{"compound": "Ti2SbSe6", "space_group": "#12", "method": "r2SCAN+rVV10", "Ti 3d orbital occupancy per atom": 2.6, "centroid of the occupied Ti 3d PDOS (EF = 0) [eV]": -2.68, "Sb 5s orbital occupancy per atom": 1.7, "centroid of the occupied Sb 5s PDOS (EF = 0) [eV]": -9.50, "Sb 5p orbital occupancy per atom": 2.5, "Se 4p orbital occupancy per atom": 4.5}
{"compound": "Sc2Zn3In3", "space_group": "#47", "system": "Nb substituting for Sc, 1 of 8 replaced", "method": "vdW-DF3-opt1", "remark": "doubtful: it includes the strain energy of another functional's geometry", "substitution energy E_sub [eV]": 1.04}
{"compound": "K3Mg2BiO6", "space_group": "#12", "method": "HSE06", "lowest optical phonon frequency at Γ (imaginary shown as negative) [cm-1]": 109.5}
{"compound": "CaAl2HfO6", "space_group": "#88", "method": "r2SCAN", "computed smallest direct band-gap energy Eg,dir [eV]": 4.71}